Cr8Cu3AgSe16 in R3m by DFT-r2SCAN -> shear modulus G 26.4 GPa, Young's modulus E 71.2 GPa, lateral contraction ratio ν 0.35, theoretical density 5.75 g/cm³, bulk modulus −V(∂P/∂V) 77.9 GPa, A_U 0.02
GaPdNiSc in F-43m by DFT-r2SCAN -> shear modulus G 39.1 GPa, Young's modulus E 107 GPa, lateral contraction ratio ν 0.37, theoretical density 7.88 g/cm³, bulk modulus −V(∂P/∂V) 143 GPa, A_U 0.98
K2PtTe3O12 in R-3m by DFT-r2SCAN -> shear modulus G 83.4 GPa, Young's modulus E 202 GPa, lateral contraction ratio ν 0.21, theoretical density 5.51 g/cm³, bulk modulus −V(∂P/∂V) 114 GPa, A_U 0.25
La6MgAg5 in Immm by DFT-r2SCAN -> shear modulus G 16.7 GPa, Young's modulus E 45.2 GPa, lateral contraction ratio ν 0.35, theoretical density 6.84 g/cm³, bulk modulus −V(∂P/∂V) 50.5 GPa, A_U 0.80
Pt4SrP6 in C2/c by DFT-r2SCAN -> shear modulus G 78.7 GPa, Young's modulus E 202 GPa, lateral contraction ratio ν 0.28, theoretical density 9.15 g/cm³, bulk modulus −V(∂P/∂V) 154 GPa, A_U 0.74
Sr2Pd6InGe in C2/m by DFT-r2SCAN -> shear modulus G 28.1 GPa, Young's modulus E 74.5 GPa, lateral contraction ratio ν 0.33, theoretical density 7.62 g/cm³, bulk modulus −V(∂P/∂V) 66.8 GPa, A_U 0.62
BaAgNbS4 in P21/m by r2SCAN+rVV10 -> shear modulus G 13.4 GPa, Young's modulus E 35.0 GPa, lateral contraction ratio ν 0.31, theoretical density 4.33 g/cm³, bulk modulus −V(∂P/∂V) 27.0 GPa, A_U 2.4
Ti2CeO6 in C2/c by DFT-r2SCAN -> shear modulus G 59.8 GPa, Young's modulus E 158 GPa, lateral contraction ratio ν 0.32, theoretical density 5.20 g/cm³, bulk modulus −V(∂P/∂V) 138 GPa, A_U 0.92
CuRh2Mg8 in C2/m by DFT-r2SCAN -> shear modulus G 23.0 GPa, Young's modulus E 61.5 GPa, lateral contraction ratio ν 0.33, theoretical density 3.94 g/cm³, bulk modulus −V(∂P/∂V) 59.3 GPa, A_U 7.2
AuNbTaC in R3m by DFT-r2SCAN -> shear modulus G 75.3 GPa, Young's modulus E 202 GPa, lateral contraction ratio ν 0.34, theoretical density 13.5 g/cm³, bulk modulus −V(∂P/∂V) 214 GPa, A_U 0.06
Mg5YLa4 in P4/mmm by DFT-r2SCAN -> shear modulus G 20.4 GPa, Young's modulus E 51.3 GPa, lateral contraction ratio ν 0.25, theoretical density 4.14 g/cm³, bulk modulus −V(∂P/∂V) 34.9 GPa, A_U 3.7
AuAgTa in P4/nmm by DFT-r2SCAN -> shear modulus G 29.6 GPa, Young's modulus E 83.4 GPa, lateral contraction ratio ν 0.41, theoretical density 15.4 g/cm³, bulk modulus −V(∂P/∂V) 153 GPa, A_U 12
ScFe3Si2 in P6/mmm by DFT-r2SCAN -> shear modulus G 105 GPa, Young's modulus E 256 GPa
anti-Ruddlesden-Popper Ba4Sb2O by DFT-r2SCAN -> shear modulus G 23 GPa, Young's modulus E 57 GPa
Ge2VF8 in P-1 by r2SCAN+U+rVV10 -> shear modulus G 8.8 GPa, Young's modulus E 22.4 GPa, lateral contraction ratio ν 0.27, theoretical density 3.56 g/cm³, bulk modulus −V(∂P/∂V) 12.4 GPa, A_U 6.1
Be4MnO5 in P21 by r2SCAN+U -> shear modulus G 122 GPa, Young's modulus E 303 GPa
Pt3TlAs in P4/nmm by r2SCAN+rVV10 -> shear modulus G 45 GPa, Young's modulus E 121 GPa
La3Cu2Zn3 in Cmcm by DFT-r2SCAN -> shear modulus G 16.2 GPa, Young's modulus E 44.1 GPa, lateral contraction ratio ν 0.36, theoretical density 6.90 g/cm³, bulk modulus −V(∂P/∂V) 51.4 GPa, A_U 0.63
muriate of potash in P63/mmc by DFT-r2SCAN -> shear modulus G 10 GPa, Young's modulus E 25 GPa; vs expt.: KCl (Fm-3m): Young's modulus 24.1 GPa; KCl (rocksalt, Fm-3m): shear modulus 10.5 GPa
Ge3As2O9 in P63/m by DFT-r2SCAN -> shear modulus G 23 GPa, Young's modulus E 53 GPa
PdIrSi in Pnma by DFT-r2SCAN -> shear modulus G 56.8 GPa, Young's modulus E 157 GPa, lateral contraction ratio ν 0.38, theoretical density 12.8 g/cm³, bulk modulus −V(∂P/∂V) 208 GPa, A_U 0.61
AlIrMg2 in P63/mmc by DFT-r2SCAN -> shear modulus G 45 GPa, Young's modulus E 118 GPa
Ti5Mo3 in Pmm2 by DFT-r2SCAN -> shear modulus G 24.0 GPa, Young's modulus E 68.4 GPa, lateral contraction ratio ν 0.42, theoretical density 6.69 g/cm³, bulk modulus −V(∂P/∂V) 150 GPa, A_U 10
Mn3ZrSb8 in R-3 by DFT-r2SCAN -> shear modulus G 20 GPa, Young's modulus E 53 GPa